Calculated properties

Formula	Symmetry	Case	Functional	Result
titanium dibromide (TiBr2)	C2/m, No. 12	ultrathin sheet, 1 layer	HSE06+D3	cleavage energy Ecl 0.22 J m⁻²
(10-10)-oriented intermetallic Zr5AgSn3 surface	P63/mcm, No. 193	outermost layer Sn, subsurface Zr	DFT (r2SCAN)	mean tensile surface stress (τ11 + τ22)/2 2.8 N/m
Sc2AsSe	-	slab cut parallel to the (11-20) plane, about 10 Å thick ({110} on the underlying cubic axes), with Lu for the outermost Sc	DFT-PBEsol	electronic DOS in a window of about ±0.2 eV centered on the Fermi energy 0.442 states/eV per atom
barium copper hafnium selenide (Ba2CuHfSe5)	Cmc21, No. 36	-	r2SCAN+rVV10	avg. Bader charge (Ba) 1.43 e; avg. Bader charge (Cu) 0.44 e; avg. Bader charge (Hf) 2.11 e; avg. Bader charge (Se) -1.08 e
intermetallic Er5Pt3	P63/mcm, No. 193	-	DFT (r2SCAN)	density 13 g cm⁻³
intermetallic CaAg4Ga2	P42/mnm, No. 136	-	DFT (r2SCAN)	avg. Bader charge (Ca) 1.42 e; avg. Bader charge (Ag) -0.34 e; avg. Bader charge (Ga) -0.03 e
intermetallic La2Zn3Sn6	Cmcm, No. 63	-	DFT (r2SCAN)	number of electrons in occupied 5d states per La atom 2.4; occupied La 5d band center relative to the Fermi level -2.67 eV; number of electrons in occupied 4f states per La atom 0.2; occupied La 4f band center relative to the Fermi level -1.37 eV; number of electrons in occupied 3d states per Zn atom 10; occupied Zn 3d band center relative to the Fermi level -7.89 eV
intermetallic CaLaCu2Ga2	P-3m1, No. 164	-	DFT (r2SCAN)	L* 83; colour parameter a* 5; colour coordinate b* 15; CIE 1976 a,b chroma 16